Calculated properties

compound & space group & theory & remark & result \\
\hline
hexagonal Ge3O9Y2 & P63/m & r2SCAN & - & unit cell volume 404.6 Å³; number of formula units Z 2 \\
TlI3 & Pnma & HSE06 & - & cell volume V 692.8 Å³; number of atoms in the cell 16 \\
orthorhombic B2Rh & Pmmn & HSE06 & - & conventional cell volume 54.40 Å³; number of atoms in the cell 6 \\
GaAlP2 & P3m1 & PET-OMAD-S (machine-learned potential) & - & conventional cell volume 81.21 Å³; number of formula units Z 1 \\
monoclinic Cd3S2Se2Zn & Cm & Stillinger-Weber (force field) & - & unit-cell volume 399.2 Å³; number of formula units Z 2 \\
tetragonal Cl4FSb & I4/m & optB86b-vdW & - & conventional cell volume (12 atoms) 304.8 Å³; volume per atom 25.40 Å³ \\
cubic HfMgO6Pb2 & F-43m & MACE-MPA-0 (machine-learned potential) & - & unit-cell volume (40 atoms) 578.6 Å³ \\
tetragonal BaGe2PbRh & I4mm & optB88-vdW & - & unit-cell volume (10 atoms) 248.4 Å³ \\
Heusler LuPd2Sn & - & PBEsol & - & cell volume 290.4 Å³; number of formula units Z 4 \\
orthorhombic CoGeHf & Pnma & r2SCAN & - & unit cell volume (Z = 4) 181.3 Å³; volume per atom 15.11 Å³ \\
triclinic Ba18O54PbSr35 & P1 & r2SCAN & - & cell volume V 1996 Å³; number of atoms in the cell 108 \\
orthorhombic PdY & Cmcm & r2SCAN & - & volume of the unit cell 178.7 Å³; number of atoms in the cell 8; volume per atom 22.34 Å³ \\
MoCoB & Pnma & r2SCAN & - & cell volume V 120.7 Å³; number of formula units Z 4 \\
hexagonal BaCuSi & P63/mmc & PBE & - & cell volume V 152.0 Å³; number of atoms in the cell 6 \\
InGaAl2O6 & Cm & PBE & - & cell volume V 223.4 Å³; number of atoms in the cell 20; volume per atom 11.17 Å³ \\
cubic CaCd2La & Fm-3m & LDA & - & cell volume (16 atoms) 426.7 Å³ \\
tetragonal Ir2MgO6 & P42/mnm & r2SCAN & - & cell volume V 191.4 Å³; number of formula units Z 2; volume per atom 10.63 Å³ \\
Sr3La4O9 & Cc & r2SCAN & - & conventional cell volume (Z = 4) 1044 Å³; volume per atom 16.31 Å³ \\
hexagonal LiO3Sc2 & P63/mmc & r2SCAN & - & unit cell volume (Z = 2) 127.3 Å³ \\
rhombohedral MoS3SeW & R3m & GFN1-xTB (tight binding) & doubtful: it relaxed to a cell whose proportions differ from the given one's by over 8% & unit-cell volume (hexagonal axes) 315.9 Å³; number of atoms in the cell 18; volume per atom 17.55 Å³ \\
ReMn2GeC & Cmcm & r2SCAN & - & unit cell volume (20 atoms) 257.4 Å³; volume per atom 12.87 Å³ \\
triclinic Ag3Al8Au4Pt & P1 & PET-OMat-S (machine-learned potential) & - & unit cell volume 277.0 Å³; number of formula units Z 1 \\
Ta3Al5 & Pmmm & PET-OMAD-S (machine-learned potential) & - & conventional cell volume 127.6 Å³; number of atoms in the cell 8 \\
monoclinic aluminium antimonate & P2/c & PBE & - & volume of the unit cell 124.3 Å³; number of atoms in the cell 12 \\
monoclinic Au3Ni3Sn2 & Pm & MACE-MPA-0 (machine-learned potential) & - & cell volume (8 atoms) 130.0 Å³ \\
orthorhombic B3Ba2Ca2ClO9Sr & C2221 & r2SCAN & - & volume of the conventional unit cell 1074 Å³; number of atoms in the cell 72; volume per atom 14.92 Å³ \\
cubic MnN2Rb & Fd-3m & r2SCAN+rVV10 & - & cell volume V (32 atoms) 499.2 Å³ \\
rhombohedral Li7N2Ni & R-3m & r2SCAN & - & volume of the conventional unit cell (hexagonal axes) 414.3 Å³; number of formula units Z 3 \\
hcp elemental tin & P63/mmc & GFN1-xTB (tight binding) & - & cell volume V 40.11 Å³; number of atoms in the cell 2 \\
orthorhombic CuPdRhTi & Pmmm & PET-OMAD-S (machine-learned potential) & - & volume of the conventional unit cell 53.85 Å³; number of formula units Z 1 \\
trigonal Ge3Si & P3m1 & GFN1-xTB (tight binding) & - & unit-cell volume 189.7 Å³; number of formula units Z 2 \\
tetragonal GaIr2LaSi & P4/nmm & r2SCAN & - & unit cell volume (10 atoms) 181.2 Å³; volume per atom 18.12 Å³ \\